Simulation summary

Mg4PtCu (I422, #97) was studied in optB88-vdW, where its density of states within about 0.2 eV of the Fermi level equals 0.413 states/eV per atom.
RuNiAgAl2 (I4mm, #107) was studied in v2-sregTM, where its density of states within about 0.2 eV of the Fermi level equals 0.389 states/eV per atom.